Calculated properties

Calculations on Cs4CuGe2O7 (space group P-1) with r2SCAN yield a magnetic moment per atom of 0.00 Bohr magnetons per atom.
With r2SCAN, we obtain for LaNi3In6 (space group Pmmn) a hyperbolic window width of 0.00 eV and a mean imaginary part of the interband dielectric function from 800 to 2500 nm of 33.
With r2SCAN, we obtain for Ga2Ni2Y (space group I4/mmm) a number of electrons in occupied 4p states per Ga atom of 2.5 and a normalized first moment of the occupied Ga 4p projected density of states about E_F of -2.87 eV.
With DD-RSH-CAM, we obtain for interstitial O in Sr2Al2O5 (space group Ima2) (remark: further charges may be stable) a (-2/-1) charge transition level above the VBM of 2.35 eV and a (-2/-1) charge transition level below the CBM of 3.96 eV.
Calculations on K3H2Cl (space group P-3m1) with PBEsol yield a minimum optical phonon frequency ω_min at the Γ point (imaginary modes negative) of 65.78 cm-1, a one-third of the trace of the high-frequency dielectric tensor of 2.664, a n_∞ (orientational average) of 1.632 and a refractive index difference n_e − n_o of -0.002.
Calculations on Ni4MgCa2Sb3 (space group P-4m2) with r2SCAN yield a number of electrons in occupied 3d states per Ni atom of 9.1, a normalized first moment of the occupied Ni 3d projected density of states about E_F of -1.75 eV, a number of electrons in occupied 5s states per Sb atom of 1.7, a normalized first moment of the occupied Sb 5s projected density of states about E_F of -10.19 eV, a number of electrons in occupied 5p states per Sb atom of 4.2 and a normalized first moment of the occupied Sb 5p projected density of states about E_F of -3.68 eV.
Calculations on Hf2O (space group P42/mnm) with r2SCAN yield a volumetric mass density of 13.38 g/cc, a decomposition energy ΔE_d (compound minus competing phases) of 138 meV atom⁻¹, an E_coh of 6.98 eV atom⁻¹ and a N(E_F) of 0.37 per eV per atom.
Calculations on Ga2AgAsS2 (space group P-4m2) with r2SCAN yield a B_0 of 69 GPa.
With SCAN+rVV10, we obtain for Cu3Ni3Hf2 (space group R32) (remark: doubtful: it includes the strain energy of another functional's geometry) a formation enthalpy of -0.35 eV atom⁻¹.
Calculations on BiLaOSe2 (space group R-3m) with HSE06 yield a calculated minimum direct energy gap of 1.69 eV and a calculated band gap including spin-orbit coupling of 0.88 eV.
Calculations on CuIrRhTi (space group F-43m) with r2SCAN yield an imaginary part of the interband dielectric function at 0.5 eV of 83, an imaginary part of the interband dielectric function at 0.75 eV of 30, an imaginary part of the interband dielectric function at 1 eV of 17, an imaginary part of the interband dielectric function at 1.25 eV of 29, an imaginary part of the interband dielectric function at 1.5 eV of 43 and an imaginary part of the interband dielectric function at 2 eV of 34.
Calculations on RaMgGe (space group P4/nmm) with r2SCAN yield an avg. Bader charge (Ra) of 1.14 e, an avg. Bader charge (Mg) of 1.46 e and an avg. Bader charge (Ge) of -2.60 e.
Calculations on a random solid solution of Hf1.25Ti3.75Si4 (space group P41212) with r2SCAN yield a ΔE_mix of 17.8 meV atom⁻¹, an alloy interaction parameter of 0.171 eV per shared site, a volumetric mass density of 6.02 g/cc and an excess volume relative to Vegard's law of 0.5 %.
With r2SCAN, we obtain for ZnGeAsP (space group Cc) (at 300 K) a phonon thermal conductivity in the a direction inside one 100 nm grain of 8.0 W/m-K, a lattice contribution to the thermal conductivity along b within one grain of size 100 nm of 7.9 W/m-K and an intragrain lattice thermal conductivity along c for a grain size of 100 nm of 7.8 W/m-K.
Calculations on the (2 1 1) facet of Co4Mn3Hf (space group Im-3m) with r2SCAN yield an E_surf of 2.49 J m-2.
With r2SCAN, we obtain for InPd14Y (space group P4/mmm) an avg. Bader charge (Y) of 1.72 e, an avg. Bader charge (Pd) of -0.18 e and an avg. Bader charge (In) of 0.86 e.
With r2SCAN, we obtain for AuIrBa2N (space group P4/mmm) (remark: without LO-TO splitting) a highest Γ-point phonon frequency of 802 cm-1.
With PBEsol, we obtain for InB3Sb2As2 (space group R3m) a formation enthalpy of 0.31 eV atom⁻¹.
With PBEsol, we obtain for the (10-12) facet of Hf2N2Te (space group P-3m1) an E_surf of 0.95 J m-2.
With r2SCAN, we obtain for ordered Hf0.5Zr0.5Rh3 (space group P4/mmm) an imaginary part of the interband dielectric function at 3 eV of 21 and an imaginary part of the interband dielectric function at 5 eV of 11.
Calculations on TaTi4N5 (space group I4/m) with r2SCAN yield a ρ(300 K) for 8 nm × 8 nm wire from r2SCAN of 24.3 uOhm cm.
With r2SCAN, we obtain for BaZr4(AsO4)6 (space group R-3) a number of electrons in occupied 4p states per As atom of 1.1, a centroid of the occupied As 4p PDOS (E_VBM = 0) of -4.35 eV, a number of electrons in occupied 2p states per O atom of 5.0 and a centroid of the occupied O 2p PDOS (E_VBM = 0) of -1.92 eV.
Calculations on C10H17N3O5 (space group P-1) with HSE06 yield a calculated minimum direct energy gap of 4.67 eV and a calculated band gap including spin-orbit coupling of 4.64 eV.
Calculations on InCuIrTi (space group F-43m) (on the lattice of ZrIrCuIn) with WC yield a density of states within about 0.2 eV of the Fermi energy of 0.894 states/eV per atom and a mean magnitude of the group velocity on the Fermi surface of 2.784 10⁵ m/s.